DFT results

Compound, Symmetry, Method, Result, experiment
trigonal F6MgZn2, P-31m, r2SCAN meta-GGA, energy above hull 32 meV/atom; cohesive energy 4.08 eV/atom; density 4.48 g/cm³, -
rhombohedral Br6LiNa2V, R3, r2SCAN+U+rVV10, energy above hull 41 meV/atom; density 3.75 g/cm³, -
triclinic C18H10N4O4Zn, P-1, r2SCAN+rVV10, energy above hull 223 meV/atom; cohesive energy 5.46 eV/atom; density 1.86 g/cm³, -
monoclinic O5Ta2, P2/m, r2SCAN meta-GGA, energy above hull 26 meV/atom; cohesive energy 7.37 eV/atom; density 8.34 g/cm³; formation energy with spin-orbit coupling -3.060 eV/atom, "O5Ta2 (rhombic): cohesive energy 7.1745 eV per atom (0 K), density 8.2 g/cm³; O5Ta2 (β, orthorhombic): formation enthalpy -2047.3 kJ/mol"
monoclinic AgAuCs4P2, C2/m, r2SCAN+rVV10, energy above hull 0.0 meV/atom; cohesive energy 2.67 eV/atom; density 5.55 g/cm³; formation energy with spin-orbit coupling -0.517 eV/atom, -
orthorhombic O7P2Sb, Pna21, r2SCAN meta-GGA, energy above hull 0.0 meV/atom; cohesive energy 4.98 eV/atom; density 3.73 g/cm³; formation energy with spin-orbit coupling -2.051 eV/atom, -
triclinic Li2NiNpO6, P1, r2SCAN+U, energy above hull 114 meV/atom; density 6.43 g/cm³; formation energy with spin-orbit coupling -2.183 eV/atom, -
MgVAsO6, P-31c, r2SCAN meta-GGA, energy above hull 82 meV/atom; cohesive energy 5.06 eV/atom; density 4.49 g/cm³, -
triclinic F17La5Sr, P1, r2SCAN meta-GGA, energy above hull 28 meV/atom; cohesive energy 6.03 eV/atom; density 5.59 g/cm³, -
La3BiTe3, R-3, r2SCAN+rVV10, energy above hull 106 meV/atom; cohesive energy 4.86 eV/atom; density 6.54 g/cm³; formation energy with spin-orbit coupling -1.609 eV/atom, -
Rb3SrHg2Cl9, P-3m1, r2SCAN+rVV10, energy above hull 67 meV/atom; cohesive energy 3.00 eV/atom; density 3.80 g/cm³; formation energy with spin-orbit coupling -1.810 eV/atom, -
monoclinic AgF7Na3, Cm, r2SCAN meta-GGA, energy above hull 36 meV/atom; cohesive energy 3.19 eV/atom; density 3.42 g/cm³, -